DFT results

r2SCAN predicts that MgRh2B2 [Fddd] has a resistivity times mean free path along worst axis of 208 ×10⁻¹⁶ Ω m².